| crystal | symmetry | case | method | remark | result |
|---|---|---|---|---|---|
| Y4RuCu3 | P4/mmm | neutral Ru vacancy, Ru-rich | DFT (r2SCAN) | - | unrelaxed formation energy 1.20 eV; change of net moment 0.0 μB |
| ScRuSi | P-62m, no. 189 | neutral Sc vacancy, Sc-rich regime | DFT (r2SCAN) | - | unrelaxed formation energy 4.74 eV; change of net moment 0.0 μB |
| Nb3Al2N | P4132, no. 213 | neutral N vacancy, N-rich regime | DFT (r2SCAN) | - | unrelaxed formation energy 3.47 eV; change of net moment 0.0 μB |
| BaAgF6 | P-1, no. 2 | neutral Ba vacancy, Ba-rich regime | DFT (r2SCAN) | - | unrelaxed formation energy 14.39 eV; change of net moment 0.0 μB |
| LaCrSe3 | Pnma, no. 62 | neutral Cr vacancy, Cr-rich regime | DFT (r2SCAN) | - | unrelaxed formation energy 3.47 eV; change of net moment 4.2 μB |
| BiOSe | I4/mmm, no. 139 | neutral Se vacancy, Se-rich regime | DFT (r2SCAN) | - | unrelaxed formation energy 0.96 eV; change of net moment 0.0 μB |
| Sr2Fe3O3Se2 | Pbam | neutral Fe vacancy, site 2a at 0 0 0, Fe-rich | DFT (r2SCAN) | - | unrelaxed formation energy 1.06 eV; change of net moment 4 μB |
| GaTa4Se8 | F-43m | neutral Ga vacancy, Ga-rich | DFT (r2SCAN) | Another defect let the crystal relax to a form that is 6 meV per atom lower, so the crystal may be unstable, though in a metal so small a gain may come from the sampling of k-points | unrelaxed formation energy 1.12 eV; change of net moment 0.0 μB |
| DyZn2 | Imma, no. 74 | neutral Zn vacancy, Zn-rich regime | DFT (r2SCAN) | - | unrelaxed formation energy 1.85 eV |
| diaspore (AlO(OH)) | Pnma | neutral H vacancy, H-rich | DFT (r2SCAN) | - | unrelaxed formation energy 3.18 eV; change of net moment 1 μB |
| Ca4PtO6 | R-3c, no. 167 | neutral O vacancy, O-rich regime | DFT (r2SCAN) | - | unrelaxed formation energy 4.55 eV; change of net moment 0.0 μB |
| MgCu4Sn | F-43m | neutral Mg vacancy, Mg-rich | DFT (r2SCAN) | - | unrelaxed formation energy 1.86 eV; change of net moment 0.0 μB |
| MnNiP | P-62m | neutral P vacancy, site 1a at 0 0 0, P-rich | DFT (r2SCAN) | - | unrelaxed formation energy 2.25 eV; change of net moment 1.7 μB |
| Ca9In3O2 | C2/m, no. 12 | neutral O vacancy, O-rich regime | DFT (r2SCAN) | - | unrelaxed formation energy 7.11 eV; change of net moment 0.5 μB |
| In3GaO6 | R-3, no. 148 | neutral O vacancy, 18f (0.02, 0.2, 0.4), under oxygen-rich growth conditions | DFT (r2SCAN) | - | unrelaxed formation energy 4.67 eV; change of net moment 0.0 μB |
| Sc2Pt3Si2 | Pbam, no. 55 | neutral Si vacancy, Si-rich regime | DFT (r2SCAN) | - | unrelaxed formation energy 3.02 eV; change of net moment 0.0 μB |
| cristobalite-like GeSe2 | I-42d, no. 122 | neutral Se vacancy, Se-rich regime | r2SCAN+rVV10 | - | unrelaxed formation energy 2.25 eV; change of net moment 0.0 μB |
| CoNiSi4 | P4/mmm, no. 123 | neutral Co vacancy, Co-rich regime | DFT (r2SCAN) | - | unrelaxed formation energy 3.13 eV; change of net moment 0.0 μB |
| Ag2CdSiSeS3 | Cm, no. 8 | neutral Ag vacancy, Ag-rich regime | DFT (r2SCAN) | - | unrelaxed formation energy 0.97 eV |
| Ba3Ge4 | Cmmm | neutral Ge vacancy, site 8p at 0.14 0.3 0, Ge-rich | DFT (r2SCAN) | - | unrelaxed formation energy 1.77 eV; change of net moment 0.0 μB |
| Zn3Ta2O8 | C2/c | neutral Ta vacancy, Ta-rich | DFT (r2SCAN) | - | unrelaxed formation energy 19.08 eV; change of net moment 1 μB |
| Ag2Mo2O7 | P-1 | neutral O vacancy, site 2i at 0.37 0.99 0.22, O-rich | DFT (r2SCAN) | - | unrelaxed formation energy 5.26 eV; change of net moment 0.0 μB |
| ZrW2O8 | P213, no. 198 | neutral O vacancy, 4a site (0.48, 0.48, 0.48), O-rich conditions | DFT (r2SCAN) | - | unrelaxed formation energy 6.01 eV; change of net moment 2 μB |
| Ti3O3N2 | Cmcm, no. 63 | neutral O vacancy, 8f (0, 0.04, 0.12), under oxygen-rich growth conditions | DFT (r2SCAN) | - | unrelaxed formation energy 5.88 eV; change of net moment 0.0 μB |